Simulation summary

Within r2SCAN+rVV10, ordered Mg0.5Cd0.5GeAs2 (space group I-4) (T/K = 300) is found to have a lattice thermal conductivity within one 100 nm grain (a) of 3.9 W/(m K), a lattice thermal conductivity within one 100 nm grain (b) of 3.9 W/(m K) and a lattice thermal conductivity within one 100 nm grain (c) of 3.2 W/(m K).
ZrHg2Sb (space group I-4m2) was studied in PBEsol, where its volume equals 21.7 Å³/atom.
cotunnite-type ThS2 (T/K = 600) was studied in r²SCAN, where its lattice thermal conductivity equals 1.3 W/(m K), its isotopically pure lattice thermal conductivity equals 1.3 W/(m K), its lattice thermal conductivity in 100 nm grains equals 1.1 W/(m K), its lattice thermal diffusivity equals 0.72 mm²/s, its isochoric heat capacity equals 1.79 MJ/(m³ K) and its heat capacity weighted anharmonic linewidth percent of frequency equals 4.8.
KSnBi (space group P63mc) was studied in HSE06, where its calculated least direct gap equals 0.25 eV, its calculated band gap with spin-orbit coupling equals 0.12 eV and its calculated least direct gap with spin-orbit coupling equals 0.20 eV.
ZnAl10O16 (space group R3m) was studied in r²SCAN, where its highest mode slope equals 4.4 cm-1/GPa, its highest mode Gruneisen parameter equals 1.04, its least Gruneisen parameter of modes from 50 cm-1 equals 0.16 and its bulk modulus equals 212 GPa.
Within r²SCAN, a (01-12) slab of Ba3AgBiO6 (space group R-3c) (terminated by a half layer of Bi, with O beneath, from the bulk band edges) is found to have a surface electron affinity of 2.62 eV.
C26H46O4 (space group P-1) was studied in r2SCAN+rVV10 shifted to the HSE06 gap, where its refractive index at 589 nm (at 49° from c) equals 1.57, its refractive index at 589 nm (at 42° from c) equals 1.69 and its refractive index at 589 nm (at 48° from a) equals 1.71.
Zr3Co2Au3 (space group P-62m) was studied in r²SCAN, where its permittivity at 633 nm (ε1) equals -1.6 and its permittivity at 633 nm (ε2) equals 22.
Within HSE06 + SOC, holes in Ca2LaTaN4 (space group Pmn21) is found to have a Seebeck coefficient at 300 K (doping 1e+18 per cm³) of 636 μV/K, a Seebeck coefficient at 300 K (doping 1e+19 per cm³) of 438 μV/K, a Seebeck coefficient at 300 K (doping 1e+20 per cm³) of 243 μV/K and a Seebeck coefficient at 300 K (doping 1e+21 per cm³) of 84 μV/K.
Within r²SCAN, ordered Sc2Mg0.5Zn0.5Pd (space group R-3m) is found to have a colour CIELAB (L*) of 65, a colour CIELAB (a*) of 6, a colour CIELAB (b*) of -5 and a colour CIELAB (C*) of 8.
Within r2SCAN+D3(BJ), Pt2PdTe4Se2 (space group Cm) is found to have a formation energy of -0.39 eV/atom.
Ni2PdTe4 (space group Fd-3m) was studied in r²SCAN, where its density equals 7.58 g/cm³, its energy above competing phases equals -2 meV/atom, its cohesive energy equals 3.48 eV/atom and its states at Fermi level equals 0.51 per eV per atom.